r2SCAN meta-GGA run on Ti9C6Bi2 in C2/m finished: unit cell volume = 475.3 Å³, number of formula units Z = 2, volume per atom = 13.98 Å³
HSE06 hybrid DFT run on NbRu2Li in Fm-3m finished: unit cell volume (Z = 4) = 220.5 Å³, volume per atom = 13.78 Å³